DFT results

[r2SCAN] Sr₂CaCl₆ (C2/m, no. 12): cell volume = 505.9 Å³, number of atoms in the cell = 18
[r2SCAN] NaSr₃CBr₃ (I4₁32, no. 214): cell volume = 1791 Å³, number of atoms in the cell = 64, volume per atom = 27.98 Å³